formula  space group  theory  remark  ΔH_mix relative to BaSbAs2 (C2/m) and BaSbP2 (C2/m) [meV atom⁻¹]
BaSbAsP  C2  WC  doubtful: it includes the strain energy of another functional's geometry  9.263